DFT results

Calculations on TiO₂-GeO₂-Ta₂O₅ glass (36.5 mol% GeO₂ and 4.2 mol% Ta₂O₅, balance TiO₂) with r2SCAN+rVV10 (remark: a learned potential made the glass) yield a mass density ρ_m of 4.298 g/cc, a modulus of elasticity of 90.772 GPa, a cation coordination number (mean) of 4.985, a mean bond length of 1.873 Å and an E_form of -2.704 eV atom⁻¹.